Calculated properties

CaSb2 in P2_1/m
functional: r2SCAN-L
density of states within about 0.4 eV of the Fermi level: 0.293 states/eV per atom

CuO in I4/m, at 600 K
functional: DFT (r2SCAN)
median free path (heat carriers): 42 nm
median speed (heat carriers): 2.9 km/s
median lifetime (heat carriers): 12 ps

V2Ru3Ir3 in R-3m, applied [0001]–[11-20] shear of +5.4%
functional: HSE12s
energy relative to the unstrained cell: 20.54 meV/atom
shear stress: 9.432 GPa

SrTiF6 in Fm-3m
functional: r2SCAN + spin-orbit coupling
valence split off energy: 0.032 eV
valence spin splitting: 0.00 meV
valence spin splitting coefficient α: 0.00 eV Å
conduction split off energy: 0.037 eV
conduction spin splitting: 0.00 meV

SrAg2Zn3 in P6/mmm
functional: DFT (r2SCAN)
permittivity at 633 nm (ε1): -13
permittivity at 633 nm (ε2): 12

Nd3Tl5 in Cmcm
functional: DFT (r2SCAN)
absorption of a small sphere in water (400 to 700 nm): 14 μm²/μm³
absorption of a small sphere in water (700 to 1350 nm): 4.7 μm²/μm³

SrGeV2O8 in C2/c, temp. 600 K
functional: DFT (r2SCAN)
frequency below which heat is carried in 100 nm grains (50%): 62 cm-1
frequency below which heat is carried in 100 nm grains (90%): 445 cm-1

BaCa2F6 in C2/m, temp. 300 K
functional: DFT (r2SCAN)
lattice thermal conductivity (a): 1.2 W/(m K)
lattice thermal conductivity (b): 2.1 W/(m K)
lattice thermal conductivity (c): 1.4 W/(m K)